Simulation summary

r²SCAN gives SrMgSi4 [P6/mmm] a density of states within about 0.4 eV of the Fermi level of 0.416 states/eV per atom.
DD-RSH-CAM predicts that the point defect Na_i in C (carbon) [Fd-3m] (remark: further charges may be stable) has an emission width at 300 K (hole capture at charge 0) of 0.71 eV.
vdW-DF3-opt1 predicts that Li2PdS2 [Cmc21] has a calculated band gap of 0.7 eV.
r²SCAN predicts that TiWFe4 [F-43m] has a field gradient Vzz (Ti) of 0.00 ×10²¹ V/m², a field gradient Vzz (W) of 0.00 ×10²¹ V/m², a field gradient Vzz (Fe) of -4.78 ×10²¹ V/m² and a field gradient's asymmetry (Fe) of 0.00.
r²SCAN gives the (10-14) surface of SrInSn [P63/mmc] (ending in In over Sn, Sn, In and 4 Sr) an outer atoms move out from slab middle (In) of -0.48 Å.
HSE06+SOC predicts that holes in Cd4TeSe3 [Pmm2] has a Seebeck coefficient at 900 K (doping 1e+18 per cm³) of 624 μV/K, a Seebeck coefficient at 900 K (doping 1e+19 per cm³) of 429 μV/K, a Seebeck coefficient at 900 K (doping 1e+20 per cm³) of 238 μV/K and a Seebeck coefficient at 900 K (doping 1e+21 per cm³) of 85 μV/K.
HSE gives Tl3NbO4 [Pmn2_1] a calculated least direct gap of 3.51 eV, a calculated band gap with spin-orbit coupling of 2.65 eV, a density of 6.81 g/cm³ and an energy above competing phases of 37 meV/atom.
r²SCAN predicts that TaNbSi2P2 [P4mm] has a formation energy of -0.7 eV/atom.
r2SCAN+rVV10 predicts that Y4PTe2Se [P2/m] has a nearest neighbours (Y–P) of 2.74 Å, a nearest neighbours (Y–Se) of 2.87 Å and a nearest neighbours (Y–Te) of 3.07 Å.
r2SCAN+rVV10 gives BiIr2O6 [P-31m] a bulk modulus of 150 GPa.
r2SCAN+rVV10 with HSE06 band edges predicts that an InSb(110) (F-43m)/GdScO3(001) (Pnma) heterostructure (remark: 4f levels left out) has a valence offset (film less substrate) of 2.89 eV and a conduction offset (film less substrate) of -3.30 eV.
r²SCAN gives the cotunnite hafnium oxide (011) surface a surface energy of 1.4 J/m2.
GFN1-xTB (tight binding) predicts that Ga5AlP2As4 [R3] has a lowest optical phonon at the zone centre (negative if imaginary) of 54.15 cm⁻¹.
DD-RSH-CAM gives the point defect C_P in BaCaMgAsP [Cmc2_1] a transition level above valence band (0/-1) of 0.84 eV and a transition level below conduction band (0/-1) of 0.62 eV.
r²SCAN gives NbCoNiB2 [I-4m2] a permittivity at 633 nm (ε1) of -4.8 and a permittivity at 633 nm (ε2) of 25.
r2SCAN with HSE06 band edges gives S on N's site in Mg2PN3 [Cmc21] (site 8b at 0.14 0.2 0.55, in the growth that favours it most) a formation energy with Fermi level in mid gap of 2.96 eV.